DFT results

[r2SCAN] Y₃Sb₅O₁₂ (space group I4̄3m): volume of the unit cell (80 atoms) = 1255 Å³
[rigid-ion Morse (force field)] SrZrO₃ (space group Pnma): volume of the unit cell (20 atoms) = 280.5 Å³